First-principles data

Crystal  Space group  Theory  Result
MgPbO2  P4/nmm  DFT (PBEsol)  volume of the conventional unit cell (8 atoms) 144.1 Å³
Sn₂HfRuO₆  Fm3̄m, #225  DFT (PBEsol)  volume of the conventional unit cell (40 atoms) 510.2 Å³; volume per atom 12.75 Å³
In2PAs  P-4m2  RPBE+D3+SOC  volume of the conventional unit cell 110.9 Å³; number of formula units Z 1
CaTaO2N  Pmc21  r2SCAN+D3  volume of the conventional unit cell 242.8 Å³; number of atoms in the cell 20
LaIn₅Al  P4/mmm, #123  r2SCAN meta-GGA  volume of the conventional unit cell (7 atoms) 184.3 Å³
Nb₂CN  Pmmn, #59  r2SCAN+SOC  volume of the conventional unit cell (Z = 2) 88.38 Å³
Zr₂WAl₂  P4/mbm, #127  r2SCAN meta-GGA  volume of the conventional unit cell 185.2 Å³; number of atoms in the cell 10; volume per atom 18.52 Å³
BaSr₂Sb₂  Cmc2₁, #36  DFT (PBEsol)  volume of the conventional unit cell (20 atoms) 777.3 Å³; volume per atom 38.87 Å³
MgCd₂Se₃  Imm2, #44  PET-OMat-S (machine-learned potential)  volume of the conventional unit cell (Z = 2) 346.2 Å³
SrYZn₄  Immm, #71  HSE06 hybrid DFT  volume of the conventional unit cell 274.1 Å³; number of formula units Z 2
BiRhS  P213  r2SCAN+rVV10  volume of the conventional unit cell (Z = 4) 233.4 Å³
VCo₂Si  Fm3̄m, #225  DFT (PBE)  volume of the conventional unit cell 182.2 Å³; number of atoms in the cell 16; volume per atom 11.39 Å³
wurtzite Si₀.₅Ge₀.₅  -  GFN1-xTB (tight binding)  volume of the conventional unit cell (4 atoms) 92.62 Å³
CsOs2O6  Fd-3m  PBE0  volume of the conventional unit cell 1044 Å³; number of atoms in the cell 72
Na₅GdO₄  Pmmn, #59  PBE+U  volume of the conventional unit cell 338.0 Å³; number of atoms in the cell 20
CdHgZn₃Se₅  Imm2, #44  PET-OMAD-S (machine-learned potential)  volume of the conventional unit cell 493.1 Å³; number of formula units Z 2
Sr₂SiCN₄  C2/m, #12  DFT (PBEsol)  volume of the conventional unit cell 282.8 Å³; number of atoms in the cell 16
Ba₂SiTe₄  P2₁/m, #11  r2SCAN meta-GGA  volume of the conventional unit cell (14 atoms) 535.1 Å³
MgWMo₂Se₆  P1̄, #2  r2SCAN+rVV10  volume of the conventional unit cell 407.6 Å³; number of formula units Z 2
AgIn  P6̄m2, #187  DFT-LDA  volume of the conventional unit cell (2 atoms) 38.23 Å³; volume per atom 19.11 Å³
HfTaSnB₃  Cmcm, #63  r2SCAN meta-GGA  volume of the conventional unit cell 312.7 Å³; number of formula units Z 4
Zn₇S₃Te₄  Imm2, #44  Stillinger-Weber (force field)  volume of the conventional unit cell (Z = 2) 690.4 Å³; volume per atom 24.66 Å³
MgSnO₃  R3m, #160  rev-vdW-DF2  volume of the conventional unit cell (hexagonal axes, 15 atoms) 209.3 Å³
cuprite-type Ag₂O  -  DFT-LDA  volume of the conventional unit cell 101.1 Å³; number of formula units Z 2; volume per atom 16.85 Å³
GaB₅Sb₃As₃  Cm, #8  r2SCAN meta-GGA  volume of the conventional unit cell (24 atoms) 414.6 Å³
WO₂  Pbcn, #60  r2SCAN meta-GGA  volume of the conventional unit cell 130.7 Å³; number of formula units Z 4
Bi₂AlCrO₆  P2₁/c, #14  r2SCAN+U  volume of the conventional unit cell 225.2 Å³; number of atoms in the cell 20
Pb₂CdSnS₄  Pmm2, #25  SevenNet-0 (machine-learned potential)  volume of the conventional unit cell (Z = 1) 199.5 Å³
ZrNbC  Pnma, #62  DFT (PBEsol)  volume of the conventional unit cell (Z = 4) 182.2 Å³; volume per atom 15.18 Å³
Ga4P3As  P3m1  PBEsol+D3(BJ)  volume of the conventional unit cell 165.2 Å³; number of atoms in the cell 8
Ca₂MgB₂N₄  I4̄2d, #122  DFT (PBEsol)  volume of the conventional unit cell 474.8 Å³; number of atoms in the cell 36; volume per atom 13.19 Å³
BaSn₂  P3̄m1, #164  rev-vdW-DF2  volume of the conventional unit cell (Z = 1) 106.1 Å³